DFT results

Sn6RuCe3 (Cmcm) by r²SCAN => formation energy relative to the convex hull 0.0 meV/atom, atomisation energy per atom 4.42 eV/atom, density of states at the Fermi level 0.62 per eV per atom, bare Sommerfeld coefficient 14.5 mJ/(mol K²), ρ 7.66 g/cm³, ΔHf (incl. SOC) -0.644 eV/atom
GaTaHf (Ima2) by r²SCAN => formation energy relative to the convex hull 49 meV/atom, atomisation energy per atom 6.12 eV/atom, density of states at the Fermi level 0.35 per eV per atom, bare Sommerfeld coefficient 2.46 mJ/(mol K²), ρ 13.21 g/cm³, ΔHf (incl. SOC) -0.405 eV/atom
TlTh2 (I4/mcm) by r²SCAN => formation energy relative to the convex hull 3 meV/atom, atomisation energy per atom 4.82 eV/atom, density of states at the Fermi level 0.84 per eV per atom, bare Sommerfeld coefficient 5.91 mJ/(mol K²), ρ 11.84 g/cm³, ΔHf (incl. SOC) -0.222 eV/atom
Sr3TlBi2 (Immm) by r²SCAN+rVV10 => formation energy relative to the convex hull 2 meV/atom, atomisation energy per atom 3.16 eV/atom, density of states at the Fermi level 0.13 per eV per atom, bare Sommerfeld coefficient 1.86 mJ/(mol K²), ρ 6.82 g/cm³, ΔHf (incl. SOC) -0.941 eV/atom
FeSi (Pm-3m), pressure: 6 GPa by PET-OMAD-S (machine-learned potential) => linear CTE α_avg (300 K) 8.872 ppm/K, average Grüneisen parameter at 300 K 2.071, constant-pressure heat capacity at 300 K 42.22 J/(mol K), S(298.15 K) 37.48 J/(mol K); vs experiment: FeSi (P213) at ambient pressure: linear thermal expansion coefficient 12.7 10⁻⁶/K (293 to 1343 K), heat capacity 11.4 cal/(mol K) (298 K), standard entropy 11 cal/(mol K) (298 K)
HfV2N (P4/nmm) by PBEsol+DMFT => Sommerfeld coefficient γ 12.468 mJ/(mol K²)
AlNi2W (P6_3/mmc) by PBEsol+DMFT => Sommerfeld coefficient γ 7.020 mJ/(mol K²)
NiCu2F5 (Cmcm) by r²SCAN+U => constant-volume heat capacity (Cv, 50 K) 42.4 J/(mol K), constant-volume heat capacity (Cv, 100 K) 96.8 J/(mol K), constant-volume heat capacity (Cv, 200 K) 154.4 J/(mol K), constant-volume heat capacity (Cv, 298 K) 176.0 J/(mol K), constant-volume heat capacity (Cv, 600 K) 192.8 J/(mol K), constant-volume heat capacity (Cv, 1000 K) 196.8 J/(mol K)
PdRuV6 (Pm-3) by r²SCAN => formation energy relative to the convex hull 28 meV/atom, atomisation energy per atom 5.04 eV/atom, density of states at the Fermi level 0.60 per eV per atom, bare Sommerfeld coefficient 11.28 mJ/(mol K²), ρ 7.90 g/cm³
GaCu3Te4 (Pmn2_1) by r²SCAN+rVV10, harmonic => ω_max (r2SCAN) 204 cm⁻¹, vibrational entropy S_vib at 298 K (r2SCAN) 321.6 J/(mol K), r2SCAN imaginary soft-mode frequency (most negative value, 0 if none) 0 cm⁻¹, one-dimensional root-mean-square displacement of tellurium at 0 K from r2SCAN 0.0398 Å, average vibrational frequency of Te (r2SCAN) 116 cm⁻¹, ⟨F⟩_Te (r²SCAN) 127 N/m
NaCl-type ScS by a learned potential, harmonic, at constant volume, without any electrons' part, on a structure that the potential relaxed and DFT didn't => harmonic vibrational heat capacity at T = 298 K using a machine-learning force field (MLFF) 44.4 J/(mol K)
Zn8RuSc3 (R3m) by r²SCAN => formation energy relative to the convex hull 28 meV/atom, atomisation energy per atom 2.88 eV/atom, density of states at the Fermi level 0.45 per eV per atom, bare Sommerfeld coefficient 12.7 mJ/(mol K²), ρ 6.78 g/cm³
KBa15Sr7GdAs16 (P1) by a learned potential, harmonic, at constant volume, without any electrons' part, on a structure that the potential relaxed and DFT didn't => harmonic vibrational heat capacity at T = 298 K using a machine-learning force field (MLFF) 976 J/(mol K)
Ba3V2O18P4 (P-1) by r²SCAN => S_vib(50 K) 54 J/(mol K), S_vib(100 K) 159 J/(mol K), S_vib(200 K) 356 J/(mol K), S_vib(298 K) 521 J/(mol K), S_vib(600 K) 891 J/(mol K), S_vib(1000 K) 1204 J/(mol K)
FeTi2O2(PO4)2 (P21/c) by r²SCAN+U => constant-volume heat capacity (Cv, 50 K) 28 J/(mol K), constant-volume heat capacity (Cv, 100 K) 94 J/(mol K), constant-volume heat capacity (Cv, 200 K) 192 J/(mol K), constant-volume heat capacity (Cv, 298 K) 249 J/(mol K), constant-volume heat capacity (Cv, 600 K) 327 J/(mol K), constant-volume heat capacity (Cv, 1000 K) 356 J/(mol K)
NiCu2Si (I4/mmm) by PBEsol+DMFT => Sommerfeld coefficient γ 3.212 mJ/(mol K²)